Calculated properties

Q: What does GGA-PBEsol give for WGeSi2O8 in Pmmm, #47?
A: The volume of the unit cell (Z = 1) is 111.1 Å³.

Task: estimate the r²SCAN result for AuGa in Pnma, #62.
Answer: volume of the unit cell (8 atoms) 142.0 Å³ and volume per atom 17.75 Å³

Task: estimate the GGA-PBE result for Ga3AlP4 in Cm.
Answer: volume of the unit cell 333.6 Å³, number of formula units Z 2 and volume per atom 20.85 Å³

Task: estimate the PET-OMAD-S+D3(BJ) (machine-learned potential) result for Al3Se2S in Cm.
Answer: volume of the unit cell 536.1 Å³, number of formula units Z 4 and volume per atom 22.34 Å³

Q: What does GGA-PBEsol give for WTa2VC3 in R3m, #160?
A: The volume of the unit cell (hexagonal axes, 21 atoms) is 235.4 Å³.

Q: What does r²SCAN+rVV10 give for ordered AuI0.5Br0.5 in Cmme, #67?
A: The volume of the unit cell (16 atoms) is 473.1 Å³ and the volume per atom is 29.57 Å³.

Q: What does r²SCAN+rVV10 give for SrMgSb2 in I4/mmm, #139?
A: The volume of the unit cell is 473.6 Å³ and the number of formula units Z is 4.

Q: What does GGA-PBEsol give for ScGaN2 in P3m1, #156?
A: The volume of the unit cell is 51.15 Å³, the number of formula units Z is 1 and the volume per atom is 12.79 Å³.

Task: estimate the r²SCAN result for Ba3TiO5 in I4/mcm, #140.
Answer: volume of the unit cell (36 atoms) 635.4 Å³ and volume per atom 17.65 Å³

Q: What does r²SCAN give for CsRbLi2Si4 in Imma, #74?
A: The volume of the unit cell is 948.2 Å³ and the number of formula units Z is 4.

Q: What does HISS give for TlBiSe2 in R3m?
A: The volume of the unit cell (hexagonal axes) is 361.7 Å³ and the number of formula units Z is 3.

Task: estimate the r²SCAN+rVV10 result for LiAgHg2CdTe4 in P-42m, #111.
Answer: volume of the unit cell 278.3 Å³ and number of atoms in the cell 9

Task: estimate the r²SCAN+rVV10 result for La2GaOBrF in Cmcm.
Answer: volume of the unit cell 498.7 Å³ and number of formula units Z 4

Task: estimate the HISS result for Ba2CaNbO6 in C2/m, #12.
Answer: volume of the unit cell 303.1 Å³ and number of atoms in the cell 20

Task: estimate the GGA-PBEsol result for CsCl-type YIr.
Answer: volume of the unit cell 38.74 Å³ and number of atoms in the cell 2

Task: estimate the GGA-PBE result for tetragonal SrTiO3 in I4/mcm.
Answer: volume of the unit cell (Z = 4) 243.6 Å³

Q: What does r²SCAN give for Ba2LaNi in P-3m1, #164?
A: The volume of the unit cell (Z = 2) is 346.6 Å³.

Task: estimate the r²SCAN result for Y2ZnTiO6 in P21/c, #14.
Answer: volume of the unit cell (Z = 2) 227.6 Å³

Task: estimate the r²SCAN result for Hf2Ti3N4 in P-3m1, #164.
Answer: volume of the unit cell 103.2 Å³ and number of formula units Z 1

Task: estimate the r²SCAN result for ScZrPd2 in Cmcm, #63.
Answer: volume of the unit cell 295.0 Å³, number of atoms in the cell 16 and volume per atom 18.44 Å³

Task: estimate the r²SCAN+rVV10 result for Si4BC4P in R3m, #160.
Answer: volume of the unit cell (hexagonal axes) 319.8 Å³ and number of atoms in the cell 30

Task: estimate the r²SCAN result for VFe3Co4 in R-3m.
Answer: volume of the unit cell (hexagonal axes) 278.4 Å³ and number of formula units Z 3

Task: estimate the MACE-MPA-0 (machine-learned potential) result for DyCuPb in F-43m, #216.
Answer: volume of the unit cell (12 atoms) 283.7 Å³

Task: estimate the GGA-PBEsol result for TaMo5 in Cmmm, #65.
Answer: volume of the unit cell 187.9 Å³ and number of atoms in the cell 12